HSE06 with spin–orbit coupling predicts that CdSe0.75Te0.25/AlSb on CdSe0.75Te0.25(110) (remark: this method failed a lab check: barrier for electrons) has an Ec(AlSb) - Ec(CdSe0.75Te0.25) of 1.208 eV. HSE06 with spin–orbit coupling gives a gallium antimonide/In0.9375Al0.0625As0.6875Sb0.3125 heterostructure, strained to GaSb (001) an Ec(In0.9375Al0.0625As0.6875Sb0.3125) - Ec(GaSb) of -0.738 eV, an Ev(GaSb) - Ev(In0.9375Al0.0625As0.6875Sb0.3125) of 0.268 eV and a computed Eg(GaSb) of 0.589 eV. HSE06 with spin–orbit coupling predicts that Si0.9375Ge0.0625/Si0.90625Ge0.09375 on Ge(001) has an Ec(Si0.90625Ge0.09375) - Ec(Si0.9375Ge0.0625) of 0.0267 eV, an Ev(Si0.9375Ge0.0625) - Ev(Si0.90625Ge0.09375) of -0.0144 eV, a computed Eg(Si0.9375Ge0.0625) of 0.468 eV and a computed Eg(Si0.90625Ge0.09375) of 0.481 eV. HSE06 with spin–orbit coupling predicts that In0.9375Ga0.0625As/In0.6875Al0.125Ga0.1875As0.8125Sb0.1875 on GaSb(001) has an Ec(In0.6875Al0.125Ga0.1875As0.8125Sb0.1875) - Ec(In0.9375Ga0.0625As) of 0.209 eV, an Ev(In0.9375Ga0.0625As) - Ev(In0.6875Al0.125Ga0.1875As0.8125Sb0.1875) of -0.115 eV, a computed Eg(In0.9375Ga0.0625As) of 0.241 eV and a computed Eg(In0.6875Al0.125Ga0.1875As0.8125Sb0.1875) of 0.335 eV. a dielectric-dependent hybrid with spin–orbit coupling predicts that a Sr0.5Pb0.5HfO3/BaHf0.75Ge0.25O3 heterostructure, strained to BaHf0.75Ge0.25O3 (001) (remark: this method failed a lab check: barrier for electrons) has an Ec(BaHf0.75Ge0.25O3) - Ec(Sr0.5Pb0.5HfO3) of 0.554 eV. a dielectric-dependent hybrid with spin–orbit coupling gives a Ca0.5Pb0.5HfO3/lanthanum indate heterostructure, strained to LaInO3 (001) (remark: this method failed a lab check: barrier for electrons) an Ec(LaInO3) - Ec(Ca0.5Pb0.5HfO3) of -0.417 eV. HSE06 with spin–orbit coupling predicts that an In0.125Ga0.875As0.1875Sb0.8125/CdSTe (Te content 25%) heterostructure, strained to InAs (110) (remark: this method failed a lab check: barrier for electrons) has an Ec(CdS0.75Te0.25) - Ec(In0.125Ga0.875As0.1875Sb0.8125) of -0.292 eV. a dielectric-dependent hybrid with spin–orbit coupling gives Sr0.5Pb0.5Hf0.5Ti0.5O3/CaHf0.5Ti0.5O3 on SrTiO3(001) (remark: this method failed a lab check: barrier for electrons) an Ec(CaHf0.5Ti0.5O3) - Ec(Sr0.5Pb0.5Hf0.5Ti0.5O3) of 0.351 eV. HSE06 with spin–orbit coupling predicts that AlAs/In0.375Ga0.625As0.1875P0.8125 on GaAs(001) has an Ec(In0.375Ga0.625As0.1875P0.8125) - Ec(AlAs) of 0.001 eV, an Ev(AlAs) - Ev(In0.375Ga0.625As0.1875P0.8125) of -0.206 eV, a computed Eg(AlAs) of 1.971 eV and a computed Eg(In0.375Ga0.625As0.1875P0.8125) of 1.766 eV. HSE06 with spin–orbit coupling predicts that a ZnCdSe (Zn content 18.75%)/Zn0.3125Cd0.1875Mg0.5S0.4375Se0.5625 heterostructure, strained to InP (001) has an Ec(Zn0.3125Cd0.1875Mg0.5S0.4375Se0.5625) - Ec(Zn0.1875Cd0.8125Se) of 0.808 eV, an Ev(Zn0.1875Cd0.8125Se) - Ev(Zn0.3125Cd0.1875Mg0.5S0.4375Se0.5625) of 0.542 eV, a computed Eg(Zn0.1875Cd0.8125Se) of 1.46 eV and a computed Eg(Zn0.3125Cd0.1875Mg0.5S0.4375Se0.5625) of 2.81 eV. a dielectric-dependent hybrid with spin–orbit coupling predicts that a Ba0.5Pb0.5HfO3/barium stannate heterostructure, strained to BaSnO3 (001) (remark: this method failed a lab check: barrier for electrons) has an Ec(BaSnO3) - Ec(Ba0.5Pb0.5HfO3) of -2.318 eV. HSE06 with spin–orbit coupling gives an In0.125Al0.875As0.0625P0.9375/gallium arsenide heterostructure, strained to GaAs (001) an Ec(GaAs) - Ec(In0.125Al0.875As0.0625P0.9375) of 0.209 eV, an Ev(In0.125Al0.875As0.0625P0.9375) - Ev(GaAs) of -0.852 eV, a computed Eg(In0.125Al0.875As0.0625P0.9375) of 1.947 eV and a computed Eg(GaAs) of 1.304 eV. HSE06 with spin–orbit coupling gives In0.25Ga0.75As0.25Sb0.75/In0.375Al0.5Ga0.125As on In0.625Al0.375As(001) an Ec(In0.375Al0.5Ga0.125As) - Ec(In0.25Ga0.75As0.25Sb0.75) of 0.00434 eV, an Ev(In0.25Ga0.75As0.25Sb0.75) - Ev(In0.375Al0.5Ga0.125As) of 0.885 eV, a computed Eg(In0.25Ga0.75As0.25Sb0.75) of 0.396 eV and a computed Eg(In0.375Al0.5Ga0.125As) of 1.29 eV. HSE06 with spin–orbit coupling gives an AlAsP (P content 62.5%)/InAlP (In content 50%) heterostructure, strained to GaAs (001) an Ec(In0.5Al0.5P) - Ec(AlAs0.375P0.625) of 0.290 eV, an Ev(AlAs0.375P0.625) - Ev(In0.5Al0.5P) of 0.014 eV, a computed Eg(AlAs0.375P0.625) of 1.895 eV and a computed Eg(In0.5Al0.5P) of 2.199 eV. a dielectric-dependent hybrid with spin–orbit coupling predicts that a K0.5Ag0.5TaO3/K0.5Na0.5NbO3 heterostructure, strained to SrTiO3 (001) (remark: this method failed a lab check: barrier for electrons) has an Ec(K0.5Na0.5NbO3) - Ec(K0.5Ag0.5TaO3) of -0.657 eV. HSE06 with spin–orbit coupling gives a CdMgSe (Cd content 75%)/In0.125Al0.75Ga0.125As0.0625P0.0625Sb0.875 heterostructure, strained to GaSb (110) (remark: this method failed a lab check: barrier for electrons) an Ec(In0.125Al0.75Ga0.125As0.0625P0.0625Sb0.875) - Ec(Cd0.75Mg0.25Se) of 1.02 eV. HSE06 with spin–orbit coupling gives a CdZnO (Cd content 18.75%)/zinc oxide heterostructure, strained to ZnO (0001) an Ec(ZnO) - Ec(Cd0.1875Zn0.8125O) of 0.450 eV, a computed Eg(Cd0.1875Zn0.8125O) of 1.915 eV and a computed Eg(ZnO) of 2.472 eV. HSE06 with spin–orbit coupling predicts that a gallium antimonide/AlAsSb (Sb content 87.5%) heterostructure, strained to InAs (110) has an Ec(AlAs0.125Sb0.875) - Ec(GaSb) of 0.338 eV, an Ev(GaSb) - Ev(AlAs0.125Sb0.875) of 0.531 eV, a computed Eg(GaSb) of 0.619 eV and a computed Eg(AlAs0.125Sb0.875) of 1.49 eV. HSE06 with spin–orbit coupling gives a HgCdTe (Hg content 12.5%)/MgSeTe (Te content 75%) heterostructure, strained to CdTe (001) an Ec(MgSe0.25Te0.75) - Ec(Hg0.125Cd0.875Te) of 0.975 eV, an Ev(Hg0.125Cd0.875Te) - Ev(MgSe0.25Te0.75) of 0.701 eV, a computed Eg(Hg0.125Cd0.875Te) of 1.013 eV and a computed Eg(MgSe0.25Te0.75) of 2.689 eV. HSE06 with spin–orbit coupling predicts that a ZnMgS (Zn content 12.5%)/Zn0.3125Mg0.6875S0.625Se0.375 heterostructure, strained to GaAs (001) has an Ec(Zn0.3125Mg0.6875S0.625Se0.375) - Ec(Zn0.125Mg0.875S) of -0.164 eV, an Ev(Zn0.125Mg0.875S) - Ev(Zn0.3125Mg0.6875S0.625Se0.375) of -0.588 eV, a computed Eg(Zn0.125Mg0.875S) of 4.251 eV and a computed Eg(Zn0.3125Mg0.6875S0.625Se0.375) of 3.500 eV. HSE06 with spin–orbit coupling predicts that AlSb/Al0.375Ga0.625Sb on Al0.1875Ga0.8125Sb(001) has an Ec(Al0.375Ga0.625Sb) - Ec(AlSb) of -0.138 eV, an Ev(AlSb) - Ev(Al0.375Ga0.625Sb) of -0.281 eV, a computed Eg(AlSb) of 1.473 eV and a computed Eg(Al0.375Ga0.625Sb) of 1.055 eV. a dielectric-dependent hybrid with spin–orbit coupling gives a sodium tantalate/potassium tantalate heterostructure, strained to SrTiO3 (001) (remark: this method failed a lab check: barrier for electrons) an Ec(KTaO3) - Ec(NaTaO3) of -0.478 eV. HSE06 with spin–orbit coupling predicts that a CdMgSe (Cd content 37.5%)/magnesium sulfide heterostructure, strained to Hg0.25Zn0.75Se (001) has an Ec(MgS) - Ec(Cd0.375Mg0.625Se) of 0.753 eV, an Ev(Cd0.375Mg0.625Se) - Ev(MgS) of 1.118 eV, a computed Eg(Cd0.375Mg0.625Se) of 2.510 eV and a computed Eg(MgS) of 4.382 eV. a dielectric-dependent hybrid with spin–orbit coupling predicts that a La0.5Bi0.5AlO3/KTa0.25Sb0.75O3 heterostructure, strained to NaTaO3 (001) (remark: this method failed a lab check: barrier for electrons) has an Ec(KTa0.25Sb0.75O3) - Ec(La0.5Bi0.5AlO3) of -1.88 eV. HSE06 with spin–orbit coupling predicts that an AlGaN (Al content 93.75%)/AlGaN (Al content 62.5%) heterostructure, strained to GaN (0001) has an Ec(Al0.625Ga0.375N) - Ec(Al0.9375Ga0.0625N) of -0.479 eV, a computed Eg(Al0.9375Ga0.0625N) of 4.93 eV and a computed Eg(Al0.625Ga0.375N) of 4.31 eV. HSE06 with spin–orbit coupling gives an indium arsenide/In0.25Ga0.75P0.125Sb0.875 heterostructure, strained to InAs (001) an Ec(In0.25Ga0.75P0.125Sb0.875) - Ec(InAs) of 0.733 eV, an Ev(InAs) - Ev(In0.25Ga0.75P0.125Sb0.875) of -0.568 eV, a computed Eg(InAs) of 0.300 eV and a computed Eg(In0.25Ga0.75P0.125Sb0.875) of 0.465 eV. a dielectric-dependent hybrid with spin–orbit coupling gives Sr0.5Pb0.5ZrO3/Sr0.5Pb0.5Zr0.5Ti0.5O3 on BaSnO3(001) (remark: this method failed a lab check: barrier for electrons) an Ec(Sr0.5Pb0.5Zr0.5Ti0.5O3) - Ec(Sr0.5Pb0.5ZrO3) of -0.972 eV. HSE06 with spin–orbit coupling gives an In0.5625Al0.4375As0.375Sb0.625/indium arsenide heterostructure, strained to InAs (001) an Ec(InAs) - Ec(In0.5625Al0.4375As0.375Sb0.625) of -0.908 eV, an Ev(In0.5625Al0.4375As0.375Sb0.625) - Ev(InAs) of 0.338 eV, a computed Eg(In0.5625Al0.4375As0.375Sb0.625) of 0.870 eV and a computed Eg(InAs) of 0.300 eV. HSE06 with spin–orbit coupling predicts that Al0.6875Ga0.3125As/Ge on AlAs0.75P0.25(110) (remark: this method failed a lab check: barrier for electrons) has an Ec(Ge) - Ec(Al0.6875Ga0.3125As) of -0.158 eV. a dielectric-dependent hybrid with spin–orbit coupling gives SrHf0.5Sn0.5O3/SrHf0.75Sn0.25O3 on BaHf0.75Sn0.25O3(001) (remark: this method failed a lab check: barrier for electrons) an Ec(SrHf0.75Sn0.25O3) - Ec(SrHf0.5Sn0.5O3) of 0.0120 eV. HSE06 with spin–orbit coupling gives a Si0.875Ge0.0625Sn0.0625/silicon heterostructure, strained to Si (001) an Ec(Si) - Ec(Si0.875Ge0.0625Sn0.0625) of 0.00223 eV, an Ev(Si0.875Ge0.0625Sn0.0625) - Ev(Si) of 0.299 eV, a computed Eg(Si0.875Ge0.0625Sn0.0625) of 0.822 eV and a computed Eg(Si) of 1.12 eV. HSE06 with spin–orbit coupling predicts that a gallium arsenide/In0.5Ga0.5As0.125P0.875 heterostructure, strained to GaAs (001) has an Ec(In0.5Ga0.5As0.125P0.875) - Ec(GaAs) of 0.118 eV, an Ev(GaAs) - Ev(In0.5Ga0.5As0.125P0.875) of 0.361 eV, a computed Eg(GaAs) of 1.304 eV and a computed Eg(In0.5Ga0.5As0.125P0.875) of 1.783 eV.